Computed values

CeMg2Si2-type BaPd<sub>2</sub>As<sub>2</sub> / DFT-r2SCAN / phonon entropy at 50 K 37.5 J/(mol K) / phonon entropy at 100 K 93.0 J/(mol K) / phonon entropy at 200 K 168.0 J/(mol K) / phonon entropy at 298 K 215.5 J/(mol K) / phonon entropy at 600 K 301.5 J/(mol K) / phonon entropy at 1000 K 365.0 J/(mol K)
amorphous Ge45Ga16Se39 / r2SCAN+rVV10 (remark: a learned potential made the glass) / phonon entropy at 300 K 4.52 k_B per atom / zero-point energy 28.6 meV atom⁻¹
SrPd<sub>5</sub>Bi<sub>2</sub> in Immm / DFT-r2SCAN / E<sub>hull</sub> 70 meV atom⁻¹ / atomisation energy per atom 3.75 eV/atom / DOS at the Fermi level 0.47 per eV per atom / Sommerfeld constant without mass enhancement 8.80 mJ/(mol K²) / ρ 10.06 g/cc / SOC-corrected formation energy -0.357 eV/atom
Pt<sub>2</sub>Co<sub>3</sub>In<sub>3</sub> in P-62m / PBEsol+DMFT / Sommerfeld coefficient γ 210.32 mJ/(mol K²)
MnSAt in Pmmn / r2SCAN+rVV10 / E<sub>hull</sub> 76 meV atom⁻¹ / DOS at the Fermi level 0.44 per eV per atom / Sommerfeld constant without mass enhancement 3.09 mJ/(mol K²) / ρ 6.10 g/cc / SOC-corrected formation energy -0.649 eV/atom
Zr<sub>4</sub>RhIr<sub>2</sub> in R-3m / DFT-r2SCAN / E<sub>hull</sub> 70 meV atom⁻¹ / atomisation energy per atom 6.86 eV/atom / DOS at the Fermi level 0.71 per eV per atom / Sommerfeld constant without mass enhancement 11.76 mJ/(mol K²) / ρ 10.33 g/cc / SOC-corrected formation energy -0.801 eV/atom
Ca<sub>2</sub>Mg<sub>3</sub>Cu<sub>2</sub>Ga in Cm / DFT-r2SCAN / E<sub>hull</sub> 85 meV atom⁻¹ / atomisation energy per atom 2.64 eV/atom / DOS at the Fermi level 0.34 per eV per atom / Sommerfeld constant without mass enhancement 6.40 mJ/(mol K²) / ρ 3.32 g/cc
Ti<sub>2</sub>Nb<sub>5</sub> in I4/mmm / DFT-r2SCAN / E<sub>hull</sub> 29 meV atom⁻¹ / atomisation energy per atom 5.90 eV/atom / DOS at the Fermi level 1.41 per eV per atom / Sommerfeld constant without mass enhancement 23.31 mJ/(mol K²) / ρ 7.44 g/cc
YFe<sub>6</sub>Ga<sub>6</sub> in Immm / DFT-r2SCAN / E<sub>hull</sub> 0.0 meV atom⁻¹ / atomisation energy per atom 4.06 eV/atom / DOS at the Fermi level 0.42 per eV per atom / Sommerfeld constant without mass enhancement 12.9 mJ/(mol K²) / ρ 7.57 g/cc
LaNiGe in P4/nmm / PBEsol+DMFT / Sommerfeld coefficient γ 7.464 mJ/(mol K²)
MoNi<sub>3</sub>P<sub>2</sub> in Pmc2<sub>1</sub> / DFT-r2SCAN / E<sub>hull</sub> 0.0 meV atom⁻¹ / atomisation energy per atom 4.95 eV/atom / DOS at the Fermi level 0.40 per eV per atom / Sommerfeld constant without mass enhancement 5.58 mJ/(mol K²) / ρ 7.99 g/cc
Co<sub>5</sub>Ni<sub>6</sub>Ir in Immm / DFT-r2SCAN / E<sub>hull</sub> 15 meV atom⁻¹ / atomisation energy per atom 4.90 eV/atom / DOS at the Fermi level 0.63 per eV per atom / Sommerfeld constant without mass enhancement 17.9 mJ/(mol K²) / ρ 10.52 g/cc / SOC-corrected formation energy -0.010 eV/atom
LaYCo<sub>2</sub> in Amm2, (0 1 0) face, t<sub>film</sub> = 8.0 Å / PBEsol+DMFT / Sommerfeld coefficient γ 12.692 mJ/(mol K²)
Ba<sub>2</sub>IrO<sub>3</sub> in Immm / DFT-r2SCAN / E<sub>hull</sub> 63 meV atom⁻¹ / atomisation energy per atom 5.41 eV/atom / DOS at the Fermi level 0.27 per eV per atom / Sommerfeld constant without mass enhancement 3.78 mJ/(mol K²) / ρ 8.17 g/cc / SOC-corrected formation energy -2.121 eV/atom
SrAu<sub>4</sub>Ga in Cmcm / DFT-r2SCAN / E<sub>hull</sub> 93 meV atom⁻¹ / atomisation energy per atom 3.50 eV/atom / DOS at the Fermi level 0.31 per eV per atom / Sommerfeld constant without mass enhancement 4.38 mJ/(mol K²) / ρ 12.66 g/cc / SOC-corrected formation energy -0.436 eV/atom
A15 V3Si in Pm-3n / PBEsol+DMFT / Sommerfeld coefficient γ 25.288 mJ/(mol K²); vs measured: Sommerfeld coefficient 52.8 mJ/(mol K²) (A15)